DFT results

- Ba2LaTaO6 (barium lanthanum tantalum oxide) [R-3, No. 148]: r²SCAN first-neighbor distance r(Ta–O) 2.00 Å, first-neighbor distance r(La–O) 2.39 Å, first-neighbor distance r(Ba–O) 2.72 Å
- Hf2Rh2Al intermetallic [Immm, No. 71]: r²SCAN first-neighbor distance r(Rh–Al) 2.52 Å, first-neighbor distance r(Hf–Rh) 2.71 Å